PBEsol run on monoclinic Al7Co2Nb2Ta (space group Cm, no. 8), uniaxial [010] strain of +1.5%, laterally clamped finished: calculated band gap = 0.00 eV